DFT results

Within r2SCAN+U, CoO$_6$TiW (#163) is found to have an electron effective mass in the ab plane of 3.4 m₀ and an electron effective mass along the c axis of 4.3 m₀.
BaBPO5 (P3221) was studied in DFT (r2SCAN), where its Ba 5p PDOS per atom integrated over occupied states equals 5.9, its centre of gravity of the occupied Ba 5p states with respect to the top of the valence band equals -10.22 eV, its B 2p PDOS per atom integrated over occupied states equals 1.1, its centre of gravity of the occupied B 2p states with respect to the top of the valence band equals -6.36 eV, its P 3p PDOS per atom integrated over occupied states equals 1.1 and its centre of gravity of the occupied P 3p states with respect to the top of the valence band equals -5.28 eV.
Within hybrid DFT (HSE06), In vacancy in Ra2In2O5 (Ima2) (site 4b at 0.25 0.56 0.02) is found to have a (-1/-3) level relative to the valence band maximum of 1.54 eV and a (-1/-3) level's depth below the conduction band minimum of 0.35 eV.
Within DFT (r2SCAN), K$_2$O$_{12}$PaTe$_3$ (#166) is found to have a Te 5s PDOS per atom integrated over occupied states of 0.8, a centroid of the occupied Te 5s PDOS (E$_F$ = 0) of -11.13 eV, a Te 5p PDOS per atom integrated over occupied states of 1.2, a centroid of the occupied Te 5p PDOS (E$_F$ = 0) of -7.90 eV, an O 2p PDOS per atom integrated over occupied states of 4.8 and a centroid of the occupied O 2p PDOS (E$_F$ = 0) of -4.70 eV.
Electrons in H$_6$Mg$_2$Os (#225) was studied in HSE06 + spin-orbit coupling, where its absolute Seebeck coefficient S(T = 600 K) at doping level N = 1e+18 cm⁻³ equals -703 uV/K, its absolute Seebeck coefficient S(T = 600 K) at doping level N = 1e+19 cm⁻³ equals -505 uV/K, its absolute Seebeck coefficient S(T = 600 K) at doping level N = 1e+20 cm⁻³ equals -309 uV/K and its absolute Seebeck coefficient S(T = 600 K) at doping level N = 1e+21 cm⁻³ equals -133 uV/K.
Zr5GaBi3 (P63/mcm) was studied in DFT (r2SCAN), where its shortest Zr–Ga bond length equals 2.76 Å, its minimum Zr–Zr interatomic distance equals 2.97 Å and its shortest Zr–Bi bond length equals 3.04 Å.
NiPt (#59) ([001] axis strained uniaxially by +1%) was studied in PBEsol+DMFT, where its largest long-lived d-shell local moment in the paramagnetic state equals 0.347 μ_B, its largest equal-time local magnetic moment of any d shell equals 1.061 μ_B and its effective mass enhancement equals 1.725.
Within r2SCAN with HSE06 band edges, a sulfur vacancy defect (Vac$_{S}$) in O$_2$SSeSr$_2$Zn$_2$ (#156) (optimal growth conditions for forming the defect) is found to have a formation energy E$_f$ of the defect with charge +2 for a Fermi level at the top of the valence band of -1.23 eV, a formation energy E$_f$ of the defect with charge +1 for a Fermi level at the top of the valence band of 0.47 eV, a formation energy E$_f$ of the defect with charge 0 for a Fermi level at the top of the valence band of 1.82 eV, a formation energy E$_f$ of the defect with charge -1 for a Fermi level at the top of the valence band of 4.60 eV and a formation energy E$_f$ of the defect with charge -2 for a Fermi level at the top of the valence band of 7.61 eV.
Co$_2$IrY$_5$ (#140) was studied in DFT (r2SCAN), where its size of the spin moment per cobalt atom with spin-orbit interaction included equals 1.15 μ_B.
Within DFT (r2SCAN), NiPd$_4$W (#15) is found to have a formation energy of 0.01 eV per atom.
Within DFT (r2SCAN), CdClK$_4$O$_{15}$V$_5$ (#75) is found to have a maximum longitudinal piezoelectric stress coefficient of 0.54 C m⁻², a highest longitudinal piezoelectric charge constant d of 15.4 pC/N, a magnitude of the hydrostatic piezoelectric coefficient d$_h$ of 13.7 pC/N, a maximum g$_{33}$ over all directions of 217 mV m/N, a highest electromechanical coupling constant K² (thickness mode) of 11.0 % and a maximum thickness-shear-mode (TSM) coupling coefficient k² of 3.8 %.
Within DFT (r2SCAN), IrRh$_2$RuSe$_8$ (#10) is found to have a CIELAB lightness of 73, a CIELAB red-green coordinate a* of -2, a b* (CIELAB color) of -3 and a chroma C* of 4.
Within r2SCAN+rVV10, GaHg$_5$OP$_2$ (#2) is found to have a volume per atom of 22.9 Å³/atom.
Au$_4$Ca$_5$Pd (#123) was studied in DFT (r2SCAN), where its hyperbolic window width equals 0.00 eV and its average imaginary part of the interband relative permittivity (800–2500 nm) equals 12.
Within HSE12, Fe$_5$In$_4$Mn (#123) is found to have a calculated electronic band gap of 0.00 eV.
Within r2SCAN+rVV10, ordered La$_2$BiSb$_{0.5}$P$_{0.5}$ (#10) is found to have a centroid of the occupied Bi 6p PDOS (E$_F$ = 0) of -1.49 eV, a Sb 5s PDOS per atom integrated over occupied states of 1.5, a centroid of the occupied Sb 5s PDOS (E$_F$ = 0) of -8.62 eV, a Sb 5p PDOS per atom integrated over occupied states of 3.7, a centroid of the occupied Sb 5p PDOS (E$_F$ = 0) of -1.82 eV and a P 3p PDOS per atom integrated over occupied states of 3.9.